| Formula | Symmetry | Functional | σ/τ (undoped, 900 K) [×10¹⁸ per Ω m s] |
|---|---|---|---|
| Cu3TaTe2Se2 | Cmm2, No. 35 | HSE06+SOC | 0.00014 |